First-principles data

CaMn2Al2 (Immm) / r2SCAN / volume of the conventional unit cell: 195.1 Å³ / number of formula units Z: 2